DFT results

CsCrVCl6 (cesium chromium vanadium chloride) (P312), neutral Cl monovacancy (v_Cl), 27 atoms per supercell, pure elements as reference
functional: PET-OMat-S (machine-learned potential)
formation energy E_f: 2.77 eV

LiScPdGe (lithium scandium palladium germanide) (F-43m)
functional: r²SCAN
F_vib(50 K): 39 meV atom⁻¹
F_vib(100 K): 37 meV atom⁻¹
F_vib(200 K): 21 meV atom⁻¹
F_vib(298 K): -4 meV atom⁻¹
F_vib(600 K): -123 meV atom⁻¹
F_vib(1000 K): -339 meV atom⁻¹

Cs2ReCl5F (I4mm)
functional: r2SCAN+rVV10
per-atom electron population of the occupied Cs(5p) states: 6.0
band center ε_5p − E_VBM of occupied Cs states: -7.14 eV
per-atom electron population of the occupied Re(5d) states: 4.8
band center ε_5d − E_VBM of occupied Re states: -3.08 eV
per-atom electron population of the occupied Cl(3p) states: 5.5
band center ε_3p − E_VBM of occupied Cl states: -2.86 eV

LiCdAlP2 (lithium cadmium aluminum phosphide) (I212121), (101) slab
functional: r²SCAN
remark: may be polar
surface energy σ: 0.90 J m-2

Pd2Si(11-21)/rhombohedral Ga2O3(01-12) junction
functional: r2SCAN+rVV10
remark: this method failed a lab check: work of separation
work of interfacial separation: 1.71 J m-2

Ba2YAlS5 (barium yttrium aluminum sulfide) (Cmc21)
functional: r2SCAN+rVV10 and r2SCAN
max. longitudinal piezo coefficient e: 0.14 C/m2
highest longitudinal piezoelectric charge constant d: 4.7 pC/N
maximum shear piezoelectric coefficient d: 10.2 pC/N
magnitude of the piezoelectric charge constant under hydrostatic pressure: 1.7 pC/N
maximum g33 over all directions: 46.6 mV m/N
maximum piezoelectric coupling k² for the thickness mode: 0.3 %

V2W6CN7 (P3m1), S dopant on a N site (S_N) (site 3 of 7), with 14.3% sulfur
functional: optB86b-vdW
density of electronic states g(E) within roughly 0.4 eV on either side of the Fermi level: 0.449 states/eV per atom

Yb2FeS4 (Fd-3m)
functional: r²SCAN
reflectance (λ = 450 nm): 20 %
reflectance (λ = 550 nm): 24 %
reflectance (λ = 633 nm): 25 %
reflectance (λ = 650 nm): 25 %